Computed values

SevenNet-0 (machine-learned potential) predicts that YIrO4 [P21/c] has a unit cell volume of 297.8 Å³ and a number of atoms in the cell of 24.